HSE06+SOC run on magnesium copper phosphide (MgCuP) [#62] finished: thermoelectric power of the undoped crystal parallel to the a axis at 300 K = -806 μV/K, thermoelectric power of the undoped crystal parallel to the a axis at 600 K = -420 μV/K, thermoelectric power of the undoped crystal parallel to the a axis at 900 K = -280 μV/K, S_b (undoped, 300 K) = 505 μV/K, S_b (undoped, 600 K) = 270 μV/K, S_b (undoped, 900 K) = 187 μV/K
r2SCAN meta-GGA run on ZrTa₂Ru₃ intermetallic [#123] finished: orbital-resolved DOS at E_F for Zr 4d (eV⁻¹ per Zr atom) = 1.15, orbital-resolved DOS at E_F for Ta 5d (eV⁻¹ per Ta atom) = 0.50, orbital-resolved DOS at E_F for Ru 4d (eV⁻¹ per Ru atom) = 0.43
r2SCAN meta-GGA run on Gd2OSe2 [Pnma], (100) surface, ending in Se over Gd finished: Δz of surface Se (positive away from the slab center) = 0.01 Å
r2SCAN meta-GGA run on gold tin arsenide (AuSn₂As) [#166] finished: average atomic basin volume of gold from Bader analysis = 25.9 Å^3, average atomic basin volume of tin from Bader analysis = 21.2 Å^3, average atomic basin volume of arsenic from Bader analysis = 25.3 Å^3
r2SCAN shifted to the HSE06 gap run on BBe₂F₂KO₃ [#155] finished: ordinary index n_o at 589 nm (E ⊥ c) = 1.48, real part of the refractive index for E ∥ c at 589 nm = 1.44; vs experimental value: refractive index 1.487 (at 400 nm, in the basal plane), refractive index 1.41 (at 400 nm, along c)
r2SCAN meta-GGA run on Bi₃ClO₄ [#15], 300 K finished: percentage ratio of third-order to harmonic forces under classical thermal sampling = 16, percentage share of four-phonon interactions in the scattering of heat-conducting phonons = 11, Wigner coherence term as a percentage of total κ_L = 23
r2SCAN+rVV10 run on AgBaGdPo₃ [#63] finished: average Bader charge of Ba = 1.38 e, average Bader charge of Gd = 1.69 e, average Bader charge of Ag = -0.08 e, average Bader charge of Po = -1.00 e
HSE06 hybrid DFT run on Ac₂Br₃N [#72] finished: calculated energy gap = 4.22 eV